r2SCAN+D4 gives Ac₇O₈Te₂ (I4/mmm, No. 139) an E_exf (no vdW term) of 36.1 meV/Å^2.